First-principles data

We ran r²SCAN on the Ca3Tl(110) surface (space group Fm-3m, no. 225) (top layer Ca3Tl, then Ca3Tl) and found that its vacuum work function is 2.98 eV.
When the (110) surface of Y3SnC (space group Pm-3m) is calculated with r²SCAN, the vacuum work function is 2.61 eV.
We ran BEEF-vdW on the Co2Ge3(010) surface (space group C2/c, no. 15) (slab thickness = 9.9 Å) and found that its vacuum work function is 4.67 eV.
When the BaPb(110) surface (space group Cmcm, no. 63) (top layer Ba, then Pb) is calculated with r²SCAN, the vacuum work function is 1.70 eV.
We ran r2SCAN+rVV10 on the Ca5Al2Sb6(041) surface (space group Pbam, no. 55) and found that its vacuum work function is 4.24 eV.
We ran GGA-PBEsol on the (01-15) surface of Y2Fe3Ru (space group R-3m) and found that its vacuum work function is 3.54 eV.
When a (010) film of Sc3RhGaAl2Sn2 (about 12 Å thick ({10-10} on the underlying hexagonal axes)) is calculated with GGA-PBEsol, the vacuum work function is 3.76 eV.
We ran r²SCAN on the γ′-Fe4N(110) surface (top layer Fe2N, then 2 Fe) and found that its vacuum work function is 3.90 eV.
When the LuCoC(100) surface (space group P42/mmc, no. 131) (top layer Lu2C, then Co2C) is calculated with r²SCAN, the vacuum work function is 3.54 eV.
When the D022-TiGa3(101) surface (space group I4/mmm, no. 139) is calculated with r²SCAN, the vacuum work function is 4.52 eV.
When the (011) surface of MnU2N3 (space group Immm) (ending in half a plane of Mn over N) is calculated with r²SCAN, the vacuum work function is 3.51 eV.
We ran r²SCAN on the (001) surface of Tm2Mo2C3 (space group C2/m) (ending in Tm over C) and found that its vacuum work function is 3.15 eV.